Calculated properties

## MoSb<sub>2</sub> (space group Cmc2<sub>1</sub>)
DFT-r2SCAN results
minimum molybdenum–antimony bond distance d<sub>min</sub>: 2.78 angstrom

## RbCuF6 (space group R-3)
DFT-PBEsol results
remark: doubtful
CBM effective mass: 4.96 m0

## VFeCo (space group I4mm)
DFT-r2SCAN results
average QTAIM atomic volume of V: 10.1 Å^3
average QTAIM atomic volume of Fe: 12.7 Å^3
average QTAIM atomic volume of Co: 13.3 Å^3

## D03 Ni<sub>3</sub>Sn
DFT-r2SCAN results
remark: elastically unstable
crystallographic density D<sub>x</sub>: 9.71 g/cm^3

## Y<sub>6</sub>CoSe<sub>5</sub> (space group C2/m)
DFT-r2SCAN results
elastic constant C<sub>46</sub>: 10.4 GPa

## Ag<sub>2</sub>Au<sub>3</sub> (space group I4/mmm)
DFT-r2SCAN results
avg. Bader charge (Ag): 0.23 e
avg. Bader charge (Au): -0.15 e

## ZnPdPt<sub>2</sub>O<sub>6</sub> (space group Cmmm)
DFT-r2SCAN results
wavenumber ν̃ of the most intense IR line: 621 cm-1
infrared intensity I<sub>IR</sub> of the strongest IR-active phonon: 1482 km/mol
total IR intensity: 3860 km/mol
ω<sub>LO</sub>,max: 738 cm-1

## Cu<sub>4</sub>Zn<sub>3</sub>Al (space group I4/mmm)
DFT-r2SCAN results
elastic constant C<sub>11</sub>: 246 GPa
elastic constant C<sub>12</sub>: 33.6 GPa
elastic constant C<sub>13</sub>: 127 GPa
elastic constant C<sub>33</sub>: 153 GPa
elastic constant C<sub>44</sub>: 106 GPa
elastic constant C<sub>66</sub>: 11.9 GPa

## NaNpCl<sub>6</sub> (space group C2/m)
r²SCAN+rVV10 results
minimum neptunium–chlorine bond distance d<sub>min</sub>: 2.51 angstrom
minimum sodium–chlorine bond distance d<sub>min</sub>: 2.77 angstrom

## WMoTe3Se (space group P-6m2)
r²SCAN+SOC results
spin splitting of the conduction band: 18 meV

## gallium orthoarsenate (space group P2<sub>1</sub>/c)
DFT-r2SCAN results
net magnetization: 0.00 μ_B/atom

## La<sub>2</sub>ScRh<sub>4</sub>Sn<sub>3</sub> (space group P-4m2)
DFT-r2SCAN results
average imaginary part of the interband relative permittivity (800–2500 nm): 31

## ZB gallium(III) arsenide, +2.25% shear strain between [001] and [110]
GFN1-xTB (tight binding) results
wavenumber of the lowest-lying optical phonon at the Brillouin zone centre (negative if imaginary): 208.8 cm-1

## BiIn2IrO8 (space group Cmmm)
DFT-r2SCAN results
hole effective mass along b: 4.3 m0
a-axis hole effective mass: 4.6 m0

## La<sub>2</sub>Mg<sub>3</sub>Cu<sub>9</sub> (space group C222)
DFT-r2SCAN results
nearest-neighbour Cu–Cu distance: 2.44 angstrom
minimum magnesium–copper bond distance d<sub>min</sub>: 2.65 angstrom
nearest-neighbour Mg–Mg distance: 2.65 angstrom
minimum lanthanum–copper bond distance d<sub>min</sub>: 2.88 angstrom

## amorphous In38Al29Sn17Ga16 oxide
r²SCAN+rVV10 results
remark: a learned potential made the glass; this method failed its lab check; its conductivities tend to be low
vibrational thermal conductivity at 100 K in the Allen–Feldman model: 0.416 W/m·K
vibrational thermal conductivity at 150 K in the Allen–Feldman model: 0.569 W/m·K
vibrational thermal conductivity at 200 K in the Allen–Feldman model: 0.680 W/m·K
vibrational thermal conductivity at 250 K in the Allen–Feldman model: 0.760 W/m·K
vibrational thermal conductivity at 400 K in the Allen–Feldman model: 0.888 W/m·K
vibrational thermal conductivity at 500 K in the Allen–Feldman model: 0.928 W/m·K

## Sr2MgRh4Bi3 (space group P-4m2)
DFT-r2SCAN results
elastic shear modulus: 24.5 GPa
Young's modulus (Y): 67.3 GPa
Poisson's ratio ν: 0.37
crystallographic density D<sub>x</sub>: 8.95 g/cm^3
hydrostatic bulk modulus: 85.3 GPa
elastic anisotropy index Aᵁ: 0.41

## strontium in contact with InGaP<sub>2</sub>(001)
r²SCAN with HSE06 band edges results
remark: this method failed a lab check: a barrier's change between two contacts on one III–V crystal; this method failed a lab check: a barrier's change between two nitrides or other such compounds on Si or Ge
n-type barrier height: 0.839 eV
p-type barrier height: 0.894 eV

## YbS<sub>2</sub>Cl<sub>2</sub> (space group P-1)
r²SCAN+rVV10 results
site-resolved magnetic moment (Yb): 0.34 μ_B

## P-3m1 ThCu2P2(0001) on R3m InSe(0001)
r²SCAN+rVV10 with HSE06 band edges results
valence-band offset (ThCu<sub>2</sub>P<sub>2</sub> minus InSe): 1.26 eV
conduction-band offset (ThCu<sub>2</sub>P<sub>2</sub> minus InSe): 0.490 eV

## GaAs<sub>5</sub> (space group Cc), at 6 GPa
LDA+SOC results
computed energy gap: 0.00 eV

## Pt<sub>3</sub>RhTe<sub>8</sub> (space group C2/m)
r²SCAN+rVV10 results
Te 5p orbital occupancy per atom: 4.1
occupied Te 5p band center relative to the Fermi level: -3.72 eV

## low quartz (silicon dioxide), gallium-for-silicon substitution complexed with a sulfur-for-oxygen substitution
PBE0 results
remark: Ga_Si–S_O(+3) has rearranged away from the named sites; Ga_Si–S_O(+3) may not be converged
(3+/2+) thermodynamic transition level above the valence band edge: 1.09 eV

## ZrSnS<sub>3</sub>Se (space group Pmn2<sub>1</sub>), isolated sheet, 1 layer
HISS+SOC results
computed lowest direct band-gap energy E<sub>dir</sub>: 1.948 eV

## MgGa4Al (space group C2/m)
DFT-r2SCAN results
principal EFG component V<sub>zz</sub> at the Mg site: 0.78 ×10²¹ V/m²
η<sub>Q</sub>(Mg): 0.58
modulus of the magnesium nuclear quadrupole coupling e²Qq/h: 3.74 MHz
highest NQR transition frequency for Mg: 1.06 MHz
principal EFG component V<sub>zz</sub> at the Al site: 1.30 ×10²¹ V/m²
η<sub>Q</sub>(Al): 0.58

## AgTeSeCl (space group P2<sub>1</sub>/c)
r²SCAN+rVV10 results
formation energy relative to the convex hull: 0.0 meV/atom
cohesive energy: 2.78 eV atom⁻¹
crystallographic density D<sub>x</sub>: 5.38 g/cm^3
DFT+SOC formation energy: -0.357 eV atom⁻¹

## Ba<sub>3</sub>Sc<sub>2</sub>WO<sub>9</sub> (space group P-3m1), at 300 K
DFT-r2SCAN results
lattice thermal conductivity: 5.2 W/m·K
lattice thermal conductivity κ<sub>pure</sub> of isotopically pure material: 5.2 W/m·K
lattice thermal conductivity at a grain size of 100 nm: 3.8 W/m·K
phonon thermal diffusivity D<sub>ph</sub>: 2.1 mm²/s
heat capacity at constant volume (C<sub>v</sub>): 2.41 MJ/(m³ K)
specific-heat-weighted anharmonic phonon linewidth in percent of frequency: 2.0

## K2TaF7 (space group Pnma)
DFT-r2SCAN results
hole effective mass along b: 11 m0

## Sr2Au4Zn3Ga (space group P-4m2)
DFT-r2SCAN results
Ga 4p orbital occupancy per atom: 2.9
occupied Ga 4p band center relative to the Fermi level: -2.82 eV

## Y<sub>3</sub>Al<sub>5</sub>S<sub>12</sub> (space group Ia-3d)
DFT-r2SCAN results
per-axis rms displacement of Y atoms from equilibrium at 298 K: 0.088 angstrom
per-axis rms displacement of Al atoms from equilibrium at 298 K: 0.084 angstrom
per-axis rms displacement of S atoms from equilibrium at 298 K: 0.085 angstrom

## LaGeS3 (space group P21/c), (10-2) surface, ending in S over La, from the bulk band edges
DFT-r2SCAN results
valence band maximum below the vacuum level: 5.24 eV

## La8SnBi3Te4 (space group R-3m)
r²SCAN+rVV10 results
DOS at the Fermi level (SOC included): 0.44 per eV per atom